Calculated properties

Q: What does r2SCAN+rVV10 give for AgGaTe2(103)/CuInTe2(103), coincidence cell 2 (remark: not checked against measurements)?
A: The valence band discontinuity ΔEv (positive if higher in AgGaTe2) is -0.28 eV and the conduction band discontinuity ΔEc (positive if higher in AgGaTe2) is 0.05 eV.

Task: estimate the r²SCAN result for tetragonal RaBe2N2 (space group I4/mcm, no. 140).
Answer: r2SCAN Eg w/o SOC 1.17 eV

Q: What does r²SCAN give for Sb replacing As at the interface between Al0.25Ga0.75As and the GaAs(001) substrate (0.78×10¹⁴/cm²)?
A: The energy to transfer the dopant from the GaAs interior to the interface is 0.00 eV, the energy to transfer the dopant from the Al0.25Ga0.75As interior to the interface is -0.08 eV and the change in the band offsets of Al0.25Ga0.75As relative to GaAs is 0.00 eV.

Q: What does r2SCAN+rVV10 with HSE06 band edges give for Cd(0001) on YF3(010) (β-YF3 structure)?
A: The electron injection barrier is 3.34 eV.

Task: estimate the r²SCAN result for hexagonal In7Ga5O18 (space group P-62m, no. 189).
Answer: atomic volume 11.8 Å3/atom

Q: What does PET-MAD-S 1.6 (machine-learned potential) give for orthorhombic Ba2GaSe (space group Cmcm, no. 63)?
A: The min. optical phonon freq. at Γ (imag. as negative) is 35.19 cm^-1.

Task: estimate the r²SCAN result for orthorhombic Sc3ZnS (space group Cmcm, no. 63).
Answer: DOS near EF (about ±0.2 eV) 0.500 states/eV per atom

Task: estimate the r²SCAN result for YbFe2Si2 (space group I4/mmm).
Answer: density of states at the Fermi energy 0.87 per eV per atom

Q: What does LDA give for tetragonal ZrTiCu (space group I4mm, no. 107)?
A: The DOS near EF (about ±0.2 eV) is 0.641 states/eV per atom and the average electron speed at the Fermi level is 3.439 10⁵ m/s.

Q: What does r2SCAN+rVV10 give for the calcite-structured MgCO3(10−14)/Ru(0001) interface?
A: The interfacial distance is 2.30 angstrom.

Task: estimate the r²SCAN result for tetragonal BaAuZn2Al (space group I4mm, no. 107).
Answer: maximum ρλ over the transport axes 24.3 ×10⁻¹⁶ Ω m²

Task: estimate the r²SCAN result for orthorhombic Sr2CaPd (space group Cmcm, no. 63).
Answer: maximum ρλ over the transport axes 63.7 ×10⁻¹⁶ Ω m²

Q: What does r2SCAN+rVV10 give for rhombohedral La8Ge3Te4S (space group R-3m, no. 166)?
A: The volume-normalised absorption cross-section of a small spherical particle in water over 400–700 nm is 13 μm²/μm³ and the volume-normalised absorption cross-section of a small spherical particle in water over 700–1350 nm is 6.5 μm²/μm³.

Task: estimate the r²SCAN result for La3Mg4Rh4 (space group Immm).
Answer: density of states at the Fermi energy 0.42 per eV per atom

Task: estimate the r2SCAN+rVV10 with HSE06 band edges result for fluorine incorporated on the oxygen sublattice in monoclinic C16H6O8Pb2 (space group C2/m, no. 12) (8j site, fractional coordinates 0.2, 0.19, 0.79, in equilibrium with the competing phases the host would decompose into).
Answer: ΔHf (EF = E_VBM + Eg/2) 1.79 eV

Q: What does r2SCAN+rVV10 give for rhombohedral NaTlPb2I6 (space group R3, no. 146)?
A: The formation energy relative to the convex hull is 47 meV atom⁻¹, the E_coh is 2.68 eV/atom, the mass density is 5.45 g/cm3 and the ΔHf (incl. SOC) is -0.764 eV/atom.